r²SCAN predicts that Ni5Al (Cmmm) has a resistivity times mean free path along worst axis of 13.0 ×10⁻¹⁶ Ω m² and a spin polarisation of current of 56 %. r²SCAN gives Al$_{3}$Ir$_{4}$Zn (No. 166) a bulk modulus of 248 GPa. MACE-MPA-0 (machine-learned potential) predicts that Ca$_{4}$O$_{7}$SeSn$_{2}$ (No. 6) has a bulk modulus of 89 GPa. r2SCAN+rVV10 gives Cs$_{2}$I$_{6}$Pu (No. 225) an electron density of states mass of 5.7 m_e, an effective density of conduction states at 300 K of 3.4e+20 per cm³, a distance to the next conduction band of its spin of 0.00 eV, a hole mass of 7.5 m_e, a hole density of states mass of 7.3 m_e and an effective density of valence states at 300 K of 5e+20 per cm³. r2SCAN+rVV10 predicts that AsMgSbSr$_{2}$ (No. 36) has a nearest neighbours (Mg–As) of 2.67 Å, a nearest neighbours (Mg–Sb) of 2.94 Å and a nearest neighbours (Sr–As) of 3.06 Å. r²SCAN gives the (100) face of cesium lanthanum sulfate (CsLa(SO$_{4}$)$_{2}$) (No. 14) (Cs-terminated, with 2 O beneath) a tensile surface stress averaged over directions of 0.1 N/m. r²SCAN gives Sc2Pd2Ge (C2/c) an absorption of a small sphere in water (400 to 700 nm) of 17 μm²/μm³ and an absorption of a small sphere in water (700 to 1350 nm) of 4.8 μm²/μm³. r²SCAN predicts that CuPt$_{2}$Ta (No. 139) has a volume of 15 Å³ per atom. PBEsol gives AlSb (F-43m) a birefringence (extraordinary less ordinary index) of 0.000. r2SCAN+rVV10 shifted to the HSE06 gap predicts that Cl$_{7}$Cs$_{3}$Pd$_{2}$ (No. 139) has a calculated onset above band gap of 0.25 eV, an onset of direct absorption at 10 per μm of 2.20 eV, a direct absorption at 589 nm of 0.00 per μm and an efficiency of an ideal solar cell 0.5 μm thick by direct absorption of 16.0 %. r²SCAN predicts that Ca2Rh3As4 (Fmmm) has a field gradient Vzz (Ca) of 0.91 ×10²¹ V/m², a field gradient's asymmetry (Ca) of 0.25, a quadrupole coupling size (Ca) of 0.898 MHz, a highest NQR line (Ca) of 0.191 MHz, a field gradient Vzz (As) of -15.9 ×10²¹ V/m² and a field gradient's asymmetry (As) of 0.15. r²SCAN gives Fe$_{2}$Ir$_{9}$Rh (No. 123) a resistivity times mean free path along worst axis of 14.0 ×10⁻¹⁶ Ω m². r2SCAN + spin-orbit coupling gives pyrargyrite silver thioantimonite a undoped Seebeck coefficient with scattering by density of states (600 K) of 470 μV/K and a undoped Seebeck coefficient with scattering by density of states (900 K) of 396 μV/K. r²SCAN predicts that PdPtV$_{2}$ (No. 123) has an electrons per atom (filled shells, V 3d) of 3.8, a band centre from the Fermi level (filled shells, V 3d) of -1.75 eV, an electrons per atom (filled shells, Pd 4d) of 9.2, a band centre from the Fermi level (filled shells, Pd 4d) of -3.99 eV, an electrons per atom (filled shells, Pt 5d) of 8.9 and a band centre from the Fermi level (filled shells, Pt 5d) of -4.19 eV. r2SCAN+U predicts that MgMnO$_{3}$ (No. 62) has a mean phonon frequency (Mg) of 290 cm-1, a mean phonon frequency (Mn) of 341 cm-1 and a mean phonon frequency (O) of 468 cm-1. r²SCAN gives Ti4Al3 (P6/mmm) an energy of formation of -0.4 eV per atom. r²SCAN gives GeScSeY (No. 160) an electrons per atom (filled shells, Y 4d) of 2.0, an electrons per atom (filled shells, Sc 3d) of 1.7, a band centre from the Fermi level (filled shells, Sc 3d) of -2.11 eV, an electrons per atom (filled shells, Ge 4s) of 1.4, a band centre from the Fermi level (filled shells, Ge 4s) of -7.99 eV and an electrons per atom (filled shells, Ge 4p) of 3.3. LDA gives H$_{8}$Si (No. 119) (at 2 GPa) a mean electron mass of 0.50 electron masses. r2SCAN with HSE06 band edges predicts that a F$_{O}$ center in Ba$_{6}$Nb$_{4}$O$_{18}$Sn (No. 166) (lattice site 18h, frac. coords 0.16 0.84 0.53, in the growth limit where the defect forms most readily) (remark: further charges may be stable) has a formation energy with Fermi level at valence band top (charge +1) of -2.66 eV and a formation energy with Fermi level at valence band top (charge 0) of 1.29 eV. r²SCAN gives a Zr$_{Ni}$ center in L12 Ni$_{3}$Sn (No. 221) (1/24 substitution) a lattice constant a of 3.731 Å, a mean distance from the doped site to its 12 nearest neighbours of 2.718 Å and a change in volume per atom of 3.473 %. HSE06 gives CoMnRuSn (No. 47) (remark: doubtful) a bulk modulus of 138 GPa. r²SCAN gives Ti2Cu (I4/mmm) a bulk modulus of 134 GPa. r²SCAN gives AuNiSb$_{4}$ (No. 14) a mean Bader charge (Ni) of -0.24 e, a mean Bader charge (Au) of -0.69 e and a mean Bader charge (Sb) of 0.23 e. HSE06 gives a v$_{Se}$ center in GePdS$_{2}$Se (No. 12) (remark: further charges may be stable) a transition level above valence band (0/-1) of 1.66 eV, a transition level below conduction band (0/-1) of 0.39 eV, a transition level above valence band (-1/-2) of 1.89 eV and a transition level below conduction band (-1/-2) of 0.15 eV.